Computed values

At the r2SCAN+SOC level, ScZrV2P2 [I4mm, #107] shows a volume of the unit cell (12 atoms) of 184.0 Å³.
At the DFT (r2SCAN) level, Ba3Ta6Si4O26 [P-62m] shows a cell volume of 546.8 Å³ and a number of formula units Z of 1.